Simulation summary

[r2SCAN+rVV10] AsTe (Fm-3m): phonon cut-off frequency ν_max = 162 1/cm, average phonon frequency ⟨ω⟩ = 96 1/cm, θ_D (from mean phonon frequency) = 184 K, largest gap in the phonon spectrum = 0 1/cm, zero-point energy (ZPE) = 17.8 meV atom⁻¹, c_v at 298 K = 0.242 J/(g K)
[r2SCAN+rVV10] BaTm2Se4 (Pnma): phonon cut-off frequency ν_max = 221 1/cm, frequency of the highest longitudinal optical (LO) mode at the Γ point = 221 1/cm, average phonon frequency ⟨ω⟩ = 122 1/cm, θ_D (from mean phonon frequency) = 233 K, largest gap in the phonon spectrum = 0 1/cm, zero-point energy (ZPE) = 22.6 meV atom⁻¹
[r2SCAN+U] FeIn2O4 (I41/amd): phonon cut-off frequency ν_max = 596 1/cm, average phonon frequency ⟨ω⟩ = 314 1/cm, θ_D (from mean phonon frequency) = 602 K, largest gap in the phonon spectrum = 10 1/cm, zero-point energy (ZPE) = 58.4 meV atom⁻¹, c_v at 298 K = 0.403 J/(g K)
[r2SCAN meta-GGA] Bi2MgO6 (P42/mnm) (remark: may be too low, without LO-TO splitting): phonon cut-off frequency ν_max = 685 1/cm
[r2SCAN meta-GGA] Cd4Be3Si3O12S (P-43n): phonon cut-off frequency ν_max = 1023 1/cm, average phonon frequency ⟨ω⟩ = 464 1/cm, θ_D (from mean phonon frequency) = 891 K, largest gap in the phonon spectrum = 98 1/cm, zero-point energy (ZPE) = 86.3 meV atom⁻¹, c_v at 298 K = 0.484 J/(g K)
[r2SCAN+rVV10] orthorhombic As2Ba2Zn (Ibam, no. 72): phonon cut-off frequency ν_max = 206 1/cm, frequency of the highest longitudinal optical (LO) mode at the Γ point = 200 1/cm, average phonon frequency ⟨ω⟩ = 112 1/cm, θ_D (from mean phonon frequency) = 215 K, largest gap in the phonon spectrum = 0 1/cm, zero-point energy (ZPE) = 20.8 meV atom⁻¹
[r2SCAN+U] Al2CrO5 (C2/c): phonon cut-off frequency ν_max = 842 1/cm, frequency of the highest longitudinal optical (LO) mode at the Γ point = 837 1/cm, average phonon frequency ⟨ω⟩ = 469 1/cm, θ_D (from mean phonon frequency) = 900 K, largest gap in the phonon spectrum = 0 1/cm, zero-point energy (ZPE) = 87.3 meV atom⁻¹
[r2SCAN+rVV10] cubic Cr4MnTe8Zn (F-43m, no. 216) (remark: may be too low, without LO-TO splitting): phonon cut-off frequency ν_max = 257 1/cm
[r2SCAN meta-GGA] hexagonal BaMnS3 (P63/mmc, no. 194) (remark: has imaginary modes; may be too low, without LO-TO splitting): phonon cut-off frequency ν_max = 362 1/cm
[r2SCAN meta-GGA] triclinic BLaN2 (P-1, no. 2): phonon cut-off frequency ν_max = 1276 1/cm, frequency of the highest longitudinal optical (LO) mode at the Γ point = 1276 1/cm, average phonon frequency ⟨ω⟩ = 512 1/cm, θ_D (from mean phonon frequency) = 983 K, largest gap in the phonon spectrum = 105 1/cm, zero-point energy (ZPE) = 95.3 meV atom⁻¹
[r2SCAN+U] rhombohedral Mg2MoNbO6 (R3, no. 146): phonon cut-off frequency ν_max = 770 1/cm, frequency of the highest longitudinal optical (LO) mode at the Γ point = 763 1/cm, average phonon frequency ⟨ω⟩ = 374 1/cm, θ_D (from mean phonon frequency) = 717 K, largest gap in the phonon spectrum = 97 1/cm, zero-point energy (ZPE) = 69.5 meV atom⁻¹
[r2SCAN meta-GGA] AgBi3S5 (C2/m): phonon cut-off frequency ν_max = 309 1/cm, frequency of the highest longitudinal optical (LO) mode at the Γ point = 309 1/cm, average phonon frequency ⟨ω⟩ = 140 1/cm, θ_D (from mean phonon frequency) = 269 K, largest gap in the phonon spectrum = 0 1/cm, zero-point energy (ZPE) = 26.1 meV atom⁻¹